Calculated properties

Task: estimate the PBEsol result for orthorhombic Ag$_{5}$RhCo$_{6}$Al$_{4}$ [Fmm2].
Answer: volume of the unit cell (64 atoms) 856.0 Å³ and volume per atom 13.38 Å³